Simulation summary

## orthorhombic ZrRh8Sb2 (zirconium rhodium antimonide) (space group Immm, No. 71)
PET-OMAD-S (machine-learned potential) results
unit cell volume: 348.0 Å³
number of atoms in the cell: 22

## TlIn3Br4 (space group Cmmm)
r2SCAN+rVV10 results
volume of the conventional unit cell: 565.8 Å³
number of atoms in the cell: 16

## monoclinic Ag2Ga2SeSTe2 (space group C2, No. 5)
HSE results
unit-cell volume: 431.7 Å³
number of atoms in the cell: 16

## tetragonal intermetallic Lu2Pt2Cu (space group P4/mbm, No. 127)
r²SCAN results
unit cell volume: 195.8 Å³
number of formula units Z: 2

## CsClF2 (space group R-3m)
GGA-PBEsol results
cell volume V (hexagonal axes): 352.4 Å³
number of formula units Z: 3

## orthorhombic Li3NbO3 (lithium niobium oxide) (space group Pnma, No. 62)
r²SCAN results
cell volume V: 263.2 Å³
number of atoms in the cell: 28

## trigonal SrCaAg2AsP (space group P-3m1, No. 164)
SevenNet-0 (machine-learned potential) results
cell volume: 278.9 Å³
number of formula units Z: 2

## rock-salt tin(II) sulfide
vdW-DF2 results
volume of the unit cell (8 atoms): 226.6 Å³
volume per atom: 28.32 Å³

## monoclinic CaMgO4 (calcium magnesium oxide) (space group P2_1/c, No. 14)
GGA-PBEsol results
volume of the conventional unit cell (12 atoms): 132.4 Å³

## tetragonal ZrV2N (zirconium vanadium nitride) (space group P4/nmm, No. 129)
PET-OMat-S (machine-learned potential) results
cell volume V (Z = 2): 105.3 Å³
volume per atom: 13.16 Å³

## orthorhombic SnSiO4 (space group Cmmm, No. 65)
r²SCAN results
volume of the conventional unit cell: 118.2 Å³
number of atoms in the cell: 12
volume per atom: 9.850 Å³

## epsilon-Ti2N (space group P42/mnm)
r2SCAN+D3(BJ) results
cell volume (6 atoms): 72.54 Å³

## triclinic copper metavanadate (space group P-1, No. 2)
r2SCAN+U results
unit cell volume (Z = 1): 110.4 Å³
volume per atom: 12.27 Å³

## Y4CS3 (space group I4/mmm)
HSE results
unit cell volume: 319.2 Å³
number of formula units Z: 2
volume per atom: 19.95 Å³

## rock-salt ytterbium monosulfide (space group Fm-3m, No. 225)
PBE0 results
conventional cell volume (Z = 4): 185.9 Å³
volume per atom: 23.24 Å³

## orthorhombic intermetallic Ta3Nb5Au2 (space group Amm2, No. 38)
HSE results
volume of the unit cell: 354.4 Å³
number of atoms in the cell: 20
volume per atom: 17.72 Å³

## monoclinic TiSn2S3Se3 (space group Cm, No. 8)
optB88-vdW results
conventional cell volume (18 atoms): 440.1 Å³
volume per atom: 24.45 Å³

## triclinic Sc2Cl2IBr3 (space group P1, No. 1)
r2SCAN+D3(BJ) results
volume of the unit cell: 249.4 Å³
number of formula units Z: 1
volume per atom: 31.17 Å³

## Ra2ZnWO6 (space group Fm-3m)
HISS results
cell volume V (40 atoms): 551.9 Å³

## pyrite-type osmium diselenide
r²SCAN results
volume of the conventional unit cell (Z = 4): 213.2 Å³
volume per atom: 17.77 Å³

## tetragonal Cd4HgSeTe4 (space group I-4, No. 82)
GGA-PBEsol results
cell volume V: 658.4 Å³
number of atoms in the cell: 20

## W2SeS3 (space group Cm)
PBE+D3(BJ) results
cell volume V: 215.9 Å³
number of formula units Z: 2

## tetragonal Al4SnSiSe2 (space group I-4, No. 82)
HSE results
unit cell volume: 400.8 Å³
number of atoms in the cell: 16
volume per atom: 25.05 Å³

## orthorhombic Si2CN4 (space group Aea2, No. 41)
SevenNet-l3i5 (machine-learned potential) results
unit cell volume: 375.9 Å³
number of formula units Z: 4
volume per atom: 13.43 Å³